Calculated properties

LaGa3O3 [P1] by r2SCAN => volume per atom 14.2 Å^3/atom